We ran r2SCAN on Ca2Pt2Ga3Ge [Cm, No. 8] and found that its colour CIELAB (L*) is 76, its colour CIELAB (a*) is 2, its colour CIELAB (b*) is 1 and its colour CIELAB (C*) is 2.

We ran r²SCAN + spin-orbit coupling on n-type conduction in CuSbAs2 [I-42d, No. 122] (remark: The undoped crystal's own electrons and holes change the coefficient by 10 μV/K or more up to 10²⁰ per cm³ at 300 K, up to 10²⁰ at 600 K and up to 10²¹ at 900 K, and the second set's often at heavier doping and lower temperature too. Those values, of which some even have their sign reversed, hang on the overlap, and on giving electrons and holes the same relaxation time. r2SCAN can close a real gap. HSE06 gives these bands no gap) and found that its Seebeck coefficient at 900 K (doping 1e+18 per cm³) is 0 μV/K, its Seebeck coefficient at 900 K (doping 1e+19 per cm³) is -2 μV/K, its Seebeck coefficient at 900 K (doping 1e+20 per cm³) is -17 μV/K and its Seebeck coefficient at 900 K (doping 1e+21 per cm³) is -77 μV/K.

When BaNd2FeS5 [I4/mcm, No. 140] is calculated with r2SCAN, the electron density of states mass is 6.4 m_e, the effective density of conduction states at 300 K is 4.1e+20 per cm³, the distance to the next conduction band of its spin is 0.02 eV, the hole mass is 3.7 m_e, the hole density of states mass is 3.9 m_e and the effective density of valence states at 300 K is 1.9e+20 per cm³.

When HfN(100) grown on triclinic HfZrO4(001) [baddeleyite (001)] is calculated with r²SCAN+rVV10 (remark: this method failed a lab check: work of separation), the work of separation is 2.03 J/m².

Experiment gives TlBr (Pm-3m) a bulk modulus of 22.46 GPa. We ran PBE on B2 thallium bromide and found that its bulk modulus is 20 GPa.

We ran r²SCAN+U on fluorite-type cobalt(II) fluoride and found that its rms displacement along one axis at 0 K (Co) is 0.041 Å and its rms displacement along one axis at 0 K (F) is 0.060 Å.

We ran r²SCAN+rVV10 on TlGaI4 [P2_1/c, No. 14] and found that its calculated least direct gap with spin-orbit coupling is 2.71 eV.

We ran r2SCAN on Yb4Rh7As6 [Im-3m, No. 229] and found that its mean Bader charge (Yb) is 1.51 e, its mean Bader charge (Rh) is -0.46 e and its mean Bader charge (As) is -0.47 e.

We ran HSE06 on Na2SiMoN4 [I-4] (+4.5% biaxial strain in the (001) plane) and found that its electron effective mass is 1.00 m_e.

When CoRh3Sn8 [P422, No. 89] is calculated with MACE-MPA-0 (machine-learned potential) (remark: without LO-TO splitting), the highest zone-center phonon is 184 cm-1.

When glassy As17Te83 is calculated with r²SCAN+rVV10 (remark: a learned potential made the glass), the density is 5.57 g/cm³.

We ran r2SCAN on YbCo2 [Fd-3m] and found that its formation energy is -0.06 eV/atom.